First-principles data

According to r2SCAN+rVV10, W3MoSe2Te6 (space group P3m1) (-1.2% uniaxial strain along [1-100]) has a lowest optical phonon at the zone centre (negative if imaginary) of 15.34 cm⁻¹.